First-principles data

Formula  Symmetry  Case  Theory  Remark  Result
hexagonal ZrRhSn  P-62c  Ir_Rh (9-fold site), 1 out of 12  vdW-DF2  -  DOS within ~0.4 eV of E_F 0.436 states/eV per atom
In2MoO5  P21/c  -  r2SCAN+U  the magnetic order is undecided  maximum magnetic moment on an individual atom 1.12 Bohr magnetons; saturation magnetization 0.24 T; energy change from FM to the most stable non-FM ordering 0.0 meV per magnetic atom
tetragonal SrNi2Ga2  I4/mmm  -  r2SCAN  -  reflectance at 450 nm 45 %; reflectance at 550 nm 50 %; reflectance at 633 nm 55 %; reflectance at 650 nm 57 %
monoclinic PbMgBr4  P2/m  -  r2SCAN+rVV10  -  hole DOS effective mass 1.1 m_0; N_V (300 K) 3e+19 per cm³; energy separation between the two highest valence bands 0.69 eV
trigonal Y2SiI2  P-3m1  -  r2SCAN+rVV10  -  average volume of yttrium atoms by Bader partitioning 16.4 Å³; average volume of silicon atoms by Bader partitioning 35.8 Å³; average volume of iodine atoms by Bader partitioning 46.6 Å³
Ca(111)/Ga-terminated Ti2GaC(0001)  -  -  r2SCAN+rVV10  -  work of separation W_sep 2.11 J m-2; work of adhesion (limited to the metal's work of cohesion) 1.12 J m-2; wetting angle 0 degrees; equilibrium interfacial distance d_0 2.13 Å
tetragonal Pd7AuGa2  I4/mmm  -  r2SCAN  -  ρλ product along the least favorable axis 18.1 ×10⁻¹⁶ Ω m²
cubic MgTiIrAl  F-43m  -  r2SCAN  -  band gap pressure coefficient 1.3 meV/GPa; calculated band gap volume deformation potential -0.21 eV; calculated slope of the minimum direct gap vs. ln(V/V_0) -1.90 eV; bulk modulus (K) 161 GPa